DFT results

- SnH$_{2}$F$_{2}$ (P2$_{1}$): r2SCAN+rVV10 hole mass (at 9° from [101]) 0.93 m_e, hole mass (along b) 1.6 m_e, hole mass (along [10−1]) 4.3 m_e
- Rh5Ga2Si (Pbam): DFT-r2SCAN interband ε2 (3 eV) 13, interband ε2 (5 eV) 7.0
- HfGeTe (P4/nmm): r2SCAN with spin–orbit coupling (remark: The undoped crystal's own electrons and holes change the coefficient by 10 μV/K or more up to 10²¹ per cm³ at 300 K, up to 10²¹ at 600 K and up to 10²¹ at 900 K, and the second set's often at heavier doping and lower temperature too. Those values, of which some even have their sign reversed, hang on the overlap, and on giving electrons and holes the same relaxation time. r2SCAN can close a real gap. HSE06 gives these bands no gap) undoped conductivity over relaxation time (300 K) 250 ×10¹⁸ per Ω m s, undoped conductivity over relaxation time (600 K) 250 ×10¹⁸ per Ω m s, undoped conductivity over relaxation time (900 K) 240 ×10¹⁸ per Ω m s
- alpha-germanium telluride (R3m): r2SCAN+rVV10 and r2SCAN strongest infrared line 98 cm-1, strongest infrared line's intensity 1307 km/mol, total infrared intensity 1498 km/mol, highest polar longitudinal frequency 169 cm-1
- indium gallium zinc oxide (ZnInGaO$_{4}$) (Cmcm), (010) surface plane, 2 O termination above ZnGa: DFT-r2SCAN outer atoms move out from slab middle (O) -0.03 Å
- KBe2(BO3)F2 (R-3c), at 300 K: DFT-r2SCAN cubic forces at classical thermal displacements percent of harmonic 14
- Ag$_{2}$HgGeTe$_{3}$Se (Cm): r2SCAN with spin–orbit coupling (remark: The undoped crystal's own electrons and holes change the coefficient by 10 μV/K or more up to 10¹⁸ per cm³ at 300 K, up to 10¹⁹ at 600 K and up to 10²⁰ at 900 K, and the second set's often at heavier doping and lower temperature too. Those values, of which some even have their sign reversed, hang on the gap, and on giving electrons and holes the same relaxation time. r2SCAN usually makes a gap too narrow. HSE06 gives these bands a gap of 0.38 eV) undoped conductivity over relaxation time (300 K) 0.17 ×10¹⁸ per Ω m s, undoped conductivity over relaxation time (600 K) 1.1 ×10¹⁸ per Ω m s, undoped conductivity over relaxation time (900 K) 3.0 ×10¹⁸ per Ω m s
- BaIr$_{2}$Si$_{9}$ (C2/c): DFT-r2SCAN bulk over shear modulus 1.51, longitudinal sound speed 6.32 km/s, transverse sound speed 3.74 km/s, mean sound speed 4.15 km/s, Debye temperature 477 K, minimum lattice thermal conductivity 1.1 W/(m K)